Simulation summary

| formula | symmetry | system | method | remark | result |
|---|---|---|---|---|---|
| Rb4Hf4Ge3O16 | R3m, no. 160 | (21-31) facet | DFT (r2SCAN) | - | surface formation energy 0.62 J m⁻² |
| BaCu2F8 | C2, no. 5 | - | DFT (r2SCAN) | - | principal EFG component Vzz at the Ba site 8.32 ×10²¹ V/m²; EFG asymmetry (Ba) 0.39; magnitude of the Ba quadrupole coupling constant 47.5 MHz; highest zero-field quadrupole resonance frequency of the Ba nuclei 24.4 MHz |
| KLaNi4P4 | P4/nmm | - | DFT (r2SCAN) | - | density ρ 5.15 g/cm^3; energy above the lowest-energy combination of other phases 33 meV atom⁻¹; energy of cohesion 4.50 eV atom⁻¹; Fermi-level density of states 0.61 per eV per atom |
| WMoPt2 | Cmmm, no. 65 | - | DFT-PBEsol | - | electronic DOS in a window of about ±0.2 eV centered on the Fermi energy 0.816 states/eV per atom; ⟨vF⟩ 3.891 10⁵ m/s; Voigt–Reuss–Hill shear modulus 162.1 GPa; E_VRH 415.2 GPa; ν (Hill average) 0.281; polycrystalline longitudinal sound velocity 5.355 km s⁻¹ |
| YCo3O6 | C2/m, no. 12 | Co-site vanadium, 4h position, fractional coordinates 0, 0.17, 0.5, at the chemical potentials of the compound's decomposition products | r2SCAN with HSE06 band edges | - | energy of defect formation with the Fermi level at the gap centre 2.88 eV |
| amorphous Al3O3N | - | Ge on Al's site, mean over sites | hybrid DFT (HSE06) | this method failed its lab check in oxides; a learned potential made the glass | effective electron–electron correlation energy U (charge state 0) -1.04 eV |
| DySe2 | P4/nmm | - | r2SCAN + spin-orbit coupling | The undoped crystal's own electrons and holes change the coefficient by 10 μV/K or more up to 10²⁰ per cm³ at 300 K, up to 10²¹ at 600 K and up to 10²¹ at 900 K, and the second set's often at heavier doping and lower temperature too. Those values hang on the overlap, and on giving electrons and holes the same relaxation time. r2SCAN can close a real gap | relaxation-time-normalized electrical conductivity of the undoped crystal at 300 K 590 ×10¹⁸ per Ω m s; relaxation-time-normalized electrical conductivity of the undoped crystal at 600 K 590 ×10¹⁸ per Ω m s; relaxation-time-normalized electrical conductivity of the undoped crystal at 900 K 590 ×10¹⁸ per Ω m s |
| layered perovskite strontium orthotitanate | - | Ti self-interstitial (Ti_i), in the growth limit that most favours this defect | r2SCAN with HSE06 band edges | further charges may be stable | energy of defect formation with the Fermi level at the gap centre -3.75 eV |